ordered Cd0.8Zn0.2Te in I-4, tetragonal
functional: DFT (r2SCAN)
net spin moment: 0.00 μ_B/atom

SnZrTe3 in R-3, rhombohedral
functional: hybrid DFT (HSE06)
net spin moment: 0.00 μ_B/atom

Ge2MnSe4 in R-3m, rhombohedral, pressurized to 2 GPa
functional: DFT-LDA
net spin moment: 0.45 μ_B/atom

Bi2Be3S6 in I-43m
functional: r2SCAN+rVV10
net spin moment: 0.00 μ_B/atom

lithium dihydrogen arsenate in C2/m, monoclinic
functional: r2SCAN+D4
net spin moment: 0.00 μ_B/atom

Ir4Rh4Fe in I4/mmm, tetragonal
functional: DFT (r2SCAN)
net spin moment: 0.23 μ_B/atom

In5Fe6MnO18 in Pnnm, orthorhombic
functional: r2SCAN+U+rVV10
net spin moment: 0.00 μ_B/atom

PrAlO3 in R-3c
functional: TASK
net spin moment: 0.40 μ_B/atom

ScPrOS2 in P4/nmm, tetragonal
functional: hybrid DFT (HSE06)
net spin moment: 0.39 μ_B/atom

Ra2ScUO6 in Fm-3m
functional: r2SCAN+U
net spin moment: 0.00 μ_B/atom

AgCo2 in I4/mmm, tetragonal
functional: vdW-DF-cx
net spin moment: 1.07 μ_B/atom

WRh2O6 in P42/mnm, tetragonal
functional: DFT (r2SCAN)
net spin moment: 0.00 μ_B/atom

Ga2Fe2Ge in P-3m1, trigonal
functional: AM05
remark: not the ground state
net spin moment: 0.49 μ_B/atom

Bi3Ni3VMg2 in Cc, monoclinic
functional: DFT (r2SCAN)
net spin moment: 0.00 μ_B/atom

Ga2V5Ti in P-4m2, tetragonal
functional: DFT (r2SCAN)
net spin moment: 0.19 μ_B/atom

orthorhombic zinc germanium nitride
functional: DFT (r2SCAN)
net spin moment: 0.00 μ_B/atom